Calculated properties

Formula & Space group & Theory & Unit-cell volume (12 atoms) [Å³] & Volume per atom [Å³] \\
\hline
Ni2CuAg3 & Amm2 & MACE-MPA-0 (machine-learned potential) & 176.3 & 14.69 \\